Calculated properties

LAK gives Hf<sub>2</sub>CN [#12] a density of states within about 0.2 eV of the Fermi level of 0.206 states/eV per atom.
r2SCAN predicts that LaAu2ZnGe2 [P-3m1] has a density of states within about 0.2 eV of the Fermi level of 0.412 states/eV per atom, a Drude plasma energy (mean over directions) of 4.274 eV, a Drude plasma energy (in the basal plane) of 4.272 eV, a Drude plasma energy (along c) of 4.278 eV, a resistivity times mean free path, ρλ (mean over directions) of 16.32 10⁻¹⁶ Ω m² and a resistivity times mean free path, ρλ (in the basal plane) of 17.35 10⁻¹⁶ Ω m².